Calculated properties

Au4InSb3 [Cmmm]; r2SCAN; cell volume V (16 atoms) 368.4 Å³
AgFe2O4 [R3m, no. 160]; r2SCAN; volume of the conventional unit cell (hexagonal axes, Z = 6) 486.8 Å³
Ti2(CN2)N2 [Immm, no. 71]; r2SCAN; cell volume V 173.5 Å³; number of formula units Z 2
GdRu2Si2 [I4/mmm, no. 139]; PBEsol; volume of the conventional unit cell (Z = 2) 164.3 Å³; volume per atom 16.43 Å³
ordered Ge0.25Si0.75O2 [C2, no. 5]; rigid-ion Morse (force field); conventional cell volume 347.6 Å³; number of atoms in the cell 24
La2FeCdO6 [R-3, no. 148]; r2SCAN; unit cell volume (hexagonal axes, Z = 3) 393.5 Å³; volume per atom 13.12 Å³
LaCuAu3 [Cmcm, no. 63]; r2SCAN; conventional cell volume (20 atoms) 419.4 Å³
Ca2IrPdZn [Imm2, no. 44]; r2SCAN; volume of the conventional unit cell (10 atoms) 206.8 Å³